Simulation summary

According to DFT-PBEsol, orthorhombic CN (space group Pnnm) has a theoretical min. direct gap of 4.549 eV. At the DFT-r2SCAN level, tetragonal NbNi5Zn2 (space group I4/mmm) shows a L* (CIELAB colour) of 84, a CIELAB a* of 3, a CIELAB b* of 1 and a CIELAB chroma of 3. According to DFT-r2SCAN, Ti3SnO8 (space group P2) (remark: without LO-TO splitting) has a highest optical phonon frequency at Γ of 804 cm-1. According to DFT-r2SCAN, Ca5Ga2Ge5 (space group C2/m) has a ⟨ε2^inter⟩ (800–2500 nm) of 23. According to DFT-HSE06, hexagonal LuYO3 (space group P63/mmc) has a theoretical direct band gap of 4.81 eV and a theoretical energy gap including spin-orbit interaction of 4.72 eV. At the r2SCAN+SOC level, Al2SbP (space group P-4m2) (remark: The undoped crystal's own electrons and holes change the coefficient by 10 μV/K or more up to 10¹⁸ per cm³ at 900 K, and the second set's often at heavier doping and lower temperature too. Those values hang on the gap, and on giving electrons and holes the same relaxation time. r2SCAN usually makes a gap too narrow. HSE06 gives these bands a gap of 1.05 eV) shows a thermoelectric power of the undoped crystal parallel to the a axis at 600 K of -38 uV/K, a thermoelectric power of the undoped crystal parallel to the a axis at 900 K of -13 uV/K, a Seebeck coefficient along c at zero doping and T = 600 K of -362 uV/K and a Seebeck coefficient along c at zero doping and T = 900 K of -266 uV/K. At the DFT-r2SCAN level, tetragonal AgAlSiO4 (space group I-4) shows an incompressibility of 88 GPa. At the DFT-r2SCAN level, tetragonal MgTiPd2Bi2 (space group I-42d) shows a theoretical Eg of 0.14 eV. At the DFT-HSE06 level, a V_{In}-V_{As} pair in CuAu-type In0.5Ga0.5As (an ordered alloy) shows a (+1/0) level relative to the valence band maximum of 0.10 eV and a (+1/0) level's depth below the conduction band minimum of 0.53 eV. At the DFT-r2SCAN level, tetragonal Ca4MgAg5 (space group P4/mmm) shows a shortest Ag–Ag bond length of 2.91 Å, a NN Mg–Ag separation of 2.94 Å and a NN Ca–Ag separation of 3.17 Å. At the DFT-r2SCAN level, orthorhombic GdOs2CP (space group Cmcm) shows a g(EF) of 0.32 per eV per atom. According to DFT-r2SCAN, orthorhombic Cs3VO4 (caesium orthovanadate) (space group Pnma) has an energy above hull (E_hull) of 0.0 meV per atom, a cohesion energy of 4.62 eV per atom and a ρ of 4.60 g cm⁻³. According to rev-vdW-DF2, orthorhombic Rb2TlKH4 (space group Cmmm) has a polycrystalline transverse sound velocity of 1.602 km/s and a Debye temperature from elastic constants of 187.0 K. According to DFT-r2SCAN, MgNiPdGa (space group F-43m) has an electron occupation of the 4p subshell per gallium atom of 2.8 and an EF-referenced center of mass of the occupied Ga 4p partial DOS of -3.60 eV. At the DFT-r2SCAN level, Hf5MoN6 (space group C2/m) shows an electron occupation of the 5d subshell per hafnium atom of 2.3, an EF-referenced center of mass of the occupied Hf 5d partial DOS of -5.24 eV, an electron occupation of the 4d subshell per molybdenum atom of 4.9, an EF-referenced center of mass of the occupied Mo 4d partial DOS of -3.34 eV, an electron occupation of the 2p subshell per nitrogen atom of 4.1 and an EF-referenced center of mass of the occupied N 2p partial DOS of -6.10 eV. At the r2SCAN with HSE06 band edges level, the largely disordered LaRu–amorphous Al2O3 interface, interfacial oxygen 2 nm⁻² (remark: a learned potential made the glass; doubtful) shows an EF − Ev at the interface of 5.213 eV. According to DFT-r2SCAN, wollastonite-type calcium metagermanate has a maximum phonon frequency ω_max at the Gamma point (no NAC) of 943 cm-1, a strength of the most intense infrared absorption line from 770 to 1250 cm⁻¹, normalised to the whole-spectrum total of 15 %, an IR intensity of the strongest mode between 770 and 1250 cm⁻¹ of 430 km/mol per formula unit, a total IR intensity per unit volume between 770 and 1250 cm⁻¹ of 13.87 km/mol per Å³ and a ν of the strongest IR band within 770–1250 cm⁻¹ of 771 cm-1. At the r2SCAN+SOC level, hole transport in tetragonal ordered Cs0.5Li0.5Br (space group P4/nmm) shows a thermopower at 300 K for a doping level of 1e+18 cm⁻³ of 648 uV/K, a thermopower at 300 K for a doping level of 1e+19 cm⁻³ of 450 uV/K, a thermopower at 300 K for a doping level of 1e+20 cm⁻³ of 252 uV/K and a thermopower at 300 K for a doping level of 1e+21 cm⁻³ of 79 uV/K. According to r2SCAN+rVV10, monoclinic ordered LaI0.5Cl2.5 (space group Pm) has an atomic volume of 28.1 Å^3/atom. At the r2SCAN+rVV10 level, Hf0.94Nb0.06O2.03 glass (remark: a learned potential made the glass; this method failed its lab check; its conductivities tend to be low) shows a κAF at 300 K of 0.879 W m⁻¹ K⁻¹ and a 300 K thermal diffusivity of 0.341 mm²/s. According to r2SCAN+rVV10, triclinic C12H22CoO6 (space group P-1) has a principal component of the electric field gradient at the cobalt site of 12.2 ×10²¹ V/m², a η of the EFG at Co of 0.67, a magnitude of the Co quadrupole coupling constant of 124 MHz and a highest zero-field quadrupole resonance frequency of the Co nuclei of 25.3 MHz. At the DFT-HSE06 level, an Y_{Al}-S_{N} pair in AlN (aluminium nitride) shows a spin magnetic moment in the +1 charge state of 0 Bohr magnetons and a spin magnetic moment in the 0 charge state of 1 Bohr magnetons. According to DFT-r2SCAN, PdPtAgB (space group R3m) has a g(EF) of 0.20 per eV per atom. At the G0W0 from r2SCAN level, trigonal Ba5Ta4O15 (space group P-3m1) shows a G₀W₀ valence-band complexity factor of 1.3, an assured Nv*K* for holes from single-shot GW of 1.3 and an assured G0W0 hole DOS effective mass of 3.76 m0. At the DFT-r2SCAN level, tetragonal Cu2BeTiSe4 (space group P-42m) shows a ρ of 4.83 g cm⁻³, a formation energy with respect to competing phases of 15 meV per atom and a cohesion energy of 4.09 eV per atom. At the r2SCAN+U+rVV10 level, monoclinic SnV2O5 (space group P21/c) shows an enthalpy of formation of -2.31 eV per atom. At the r2SCAN+U level, orthorhombic BaFe2(P2O7)F2 (space group Pmmn) shows an incompressibility of 85 GPa. According to DFT-r2SCAN, tetragonal Sc2Mg2Ag3Zn (space group P-4m2) has an unscreened free-electron (Drude) plasma energy of 4.86 eV, a lowest bulk plasmon energy of 11.56 eV, a Q_LSP (−ε′/ε″) at 633 nm of 0.59, a solar absorptance at zero transmittance of 35 %, a T_lum (film thickness 10 nm) of 44 % and a width of the hyperbolic region of 0.00 eV. At the DFT-r2SCAN level, the (1 0 1) surface of orthorhombic CaPdIn (space group Pnma) (top layer CaPd, then Ca) shows a WF of 3.14 eV. According to DFT-r2SCAN, tetragonal Zr3Mn2Ag (space group P4/mmm) has an average Bader volume of Zr of 17.6 Å^3, an average Bader volume of Mn of 19.9 Å^3 and an average Bader volume of Ag of 23.4 Å^3. At the r2SCAN+U shifted to the HSE06 gap level, orthorhombic CsSnMoF6 (space group Imma) shows a direct optical absorption onset E_onset at 1 μm⁻¹ of 3.94 eV, a theoretical absorption onset relative to the band gap of 0.55 eV, a direct optical absorption onset E_onset at 10 μm⁻¹ of 4.46 eV, a direct absorption coefficient at 589 nm of 0.00 per μm and an ideal PCE at 0.5 μm absorber thickness (direct transitions only) of 0.3 %. At the GW (G0W0 from HSE06) level, alpha-mercuric sulfide (-0.75% uniaxial strain along [0001]) shows a theoretical min. direct gap of 2.669 eV. In the lab, unstrained HgS (P3121) shows a band gap of 2.1 eV (red form).